Calculated properties

[r²SCAN] MgHgS2 (space group No. 156), Hg–Mg antisite pair, charge: 0: antisite pair formation energy (nearby sites) = -0.07 eV
[r²SCAN] reidite (ZrSiO4) (space group I41/a), Si and Zr on each other's sites, charge: 0 (remark: ends as another defect, in which an exchanged atom lies far from the site that it was given): antisite pair formation energy (nearby sites) = 4.09 eV